compound & symmetry & case & method & remark & result \\
\hline
La$_3$Ni$_4$Ga$_2$ & C2/m & - & DFT (PBEsol) & - & DOS within ~0.2 eV of E$_F$ 0.783 states/eV per atom \\
ScPt$_5$In$_2$ & I4/mmm & biaxially strained by -1.5% in the (001) plane & DFT (LDA) & - & DOS within ~0.2 eV of E$_F$ 0.307 states/eV per atom \\
rocksalt zirconium nitride & - & biaxially strained by +0.8% in the (110) plane & OFR2 & - & DOS within ~0.2 eV of E$_F$ 0.335 states/eV per atom; Fermi-surface average of v$_F$ 10.04 10⁵ m/s; E$_{strained}$ − E$_{unstrained}$ 2.078 meV atom⁻¹; average in-plane stress (tensile positive) 3.847 GPa \\
Al$_4$TaC$_5$ & I4/m & - & DFT (r2SCAN) & - & DOS within ~0.2 eV of E$_F$ 0.468 states/eV per atom \\
AgLaPt$_2$Al$_2$ & P-3m1 & at the lattice parameters of MgLaPt$_2$Al$_2$ & DFT (LDA) & - & DOS within ~0.2 eV of E$_F$ 0.545 states/eV per atom \\
Zn2Si & Fm-3m & +1% biaxial strain in the (001) plane & hybrid DFT (HSE06) & - & DOS within ~0.2 eV of E$_F$ 0.168 states/eV per atom; Fermi-surface average of v$_F$ 10.39 10⁵ m/s; E$_{strained}$ − E$_{unstrained}$ 1.478 meV atom⁻¹; average in-plane stress (tensile positive) 1.157 GPa \\
CaYIr$_2$Ga & Imm2 & (010) slab, 8.6 Å thin film & BEEF-vdW & doubtful & DOS within ~0.2 eV of E$_F$ 0.568 states/eV per atom \\
MnRh$_2$Al$_4$ & R-3m & at the lattice parameters of MnCo$_2$Al$_4$ & DFT (PBEsol) & - & DOS within ~0.2 eV of E$_F$ 0.346 states/eV per atom; spin polarization P close to the Fermi level -16.55 %; maximum local spin moment 2.676 Bohr magnetons; E$_{MAE}$ (easy axis > 0) 0.007 meV atom⁻¹; magnetocrystalline anisotropy energy density (positive for an easy axis) 0.091 MJ/m³; local orbital moment on the most magnetic species 0.029 Bohr magnetons \\
Ca2PdAu & Fm-3m & (110) surface, 7.5 Å film & HISS+SOC & doubtful & DOS within ~0.2 eV of E$_F$ 0.340 states/eV per atom \\
NbNi$_2$Al & P4/mmm & at the lattice parameters of NbPd$_2$Al & MS-B86bl & - & DOS within ~0.2 eV of E$_F$ 0.861 states/eV per atom; Fermi-surface average of v$_F$ 3.572 10⁵ m/s \\
Hf2Ti4NiSb & Pm & +1.6% biaxial strain in the (100) plane & HSE12s & - & DOS within ~0.2 eV of E$_F$ 0.756 states/eV per atom; E$_{strained}$ − E$_{unstrained}$ 6.421 meV atom⁻¹; average in-plane stress (tensile positive) 3.496 GPa \\
ScAg$_5$ & P4/mmm & - & HISS & - & DOS within ~0.2 eV of E$_F$ 0.337 states/eV per atom \\
MoGeSi & I4mm & - & WC & - & DOS within ~0.2 eV of E$_F$ 0.129 states/eV per atom \\
PuCo$_2$ & Fd-3m & - & PBEsol+SOC & doubtful & DOS within ~0.2 eV of E$_F$ 3.187 states/eV per atom; maximum local spin moment 0.004 Bohr magnetons \\
Hf$_2$ZrS$_4$Te$_2$ & C2/m & - & rev-vdW-DF2 & - & DOS within ~0.2 eV of E$_F$ 0.106 states/eV per atom \\
TiVInC & P-3m1 & - & DFT (r2SCAN) & - & DOS within ~0.2 eV of E$_F$ 0.575 states/eV per atom \\
Sr$_2$IrPt$_3$In$_4$ & P-4m2 & - & DFT (r2SCAN) & - & DOS within ~0.2 eV of E$_F$ 0.410 states/eV per atom; Hill-averaged shear modulus G$_H$ 18.46 GPa; Hill-averaged Young's modulus 51.92 GPa; C$_{11}$ 117.1 GPa; C$_{12}$ 63.58 GPa; C$_{13}$ 88.43 GPa \\
Mg$_3$PtZn$_2$ & P4/mmm & - & hybrid DFT (HSE06) & - & DOS within ~0.2 eV of E$_F$ 0.221 states/eV per atom \\
Y2C electride & R-3m & -1.5% biaxial strain in the (10-10) plane & SCAN & - & DOS within ~0.2 eV of E$_F$ 0.766 states/eV per atom; Fermi-surface average of v$_F$ 2.241 10⁵ m/s \\
Ti5WGa2 & I4/mmm & - & hybrid DFT (HSE06) & doubtful: the average over energy may be far from the value at the Fermi level itself, and can even change the other way & DOS within ~0.2 eV of E$_F$ 0.573 states/eV per atom \\
Ti3Mo2Zn & Cmmm & - & DFT (PBEsol) & - & DOS within ~0.2 eV of E$_F$ 0.882 states/eV per atom; Hill-averaged shear modulus G$_H$ 60.44 GPa; Hill-averaged Young's modulus 161.2 GPa; Drude plasma energy ħω_p averaged over directions 4.895 eV; orientationally averaged ρλ figure of merit 8.680 10⁻¹⁶ Ω m²; VRH Poisson's ratio 0.333 \\
Al$_5$PtCo$_2$ & I4/mmm & - & rev-vdW-DF2 & - & DOS within ~0.2 eV of E$_F$ 0.520 states/eV per atom \\
BaLaNi$_2$Ru$_2$Ge$_4$ & C222 & - & DFT (r2SCAN) & - & DOS within ~0.2 eV of E$_F$ 0.542 states/eV per atom \\
V$_4$Rh & C2/m & (001) slab, 15.7 Å thin film & DFT (PBEsol) & - & DOS within ~0.2 eV of E$_F$ 1.060 states/eV per atom \\
KCaTa2O6 & Fm-3m & - & DFT (r2SCAN) & - & DOS within ~0.2 eV of E$_F$ 0.164 states/eV per atom; Hill-averaged shear modulus G$_H$ 108.4 GPa; Hill-averaged Young's modulus 277.3 GPa; C$_{11}$ 440.1 GPa; C$_{12}$ 93.05 GPa; C$_{44}$ 78.41 GPa \\
AgHgBi$_2$As$_2$ & Pm & - & optPBE-vdW & - & DOS within ~0.2 eV of E$_F$ 0.377 states/eV per atom \\
La$_2$NiP$_2$ & I4/mmm & biaxially strained by +1.5% in the (100) plane & MS2 & - & DOS within ~0.2 eV of E$_F$ 0.267 states/eV per atom \\
Nb$_2$Mo$_5$ & C2/m & - & r²SCAN-L & - & DOS within ~0.2 eV of E$_F$ 0.525 states/eV per atom \\
Ti$_2$VW$_3$ & P4/mmm & - & r²SCAN+SOC & - & DOS within ~0.2 eV of E$_F$ 1.336 states/eV per atom \\
VSn$_3$ & I4/mmm & - & HISS & - & DOS within ~0.2 eV of E$_F$ 0.400 states/eV per atom; spin polarization P close to the Fermi level 2.93 % \\
PdTaF$_6$ & C2/m & - & vdW-DF3-opt2 & - & DOS within ~0.2 eV of E$_F$ 0.674 states/eV per atom \\
GeSeTe & Immm & - & r²SCAN+D3(BJ)-ATM & - & DOS within ~0.2 eV of E$_F$ 0.212 states/eV per atom \\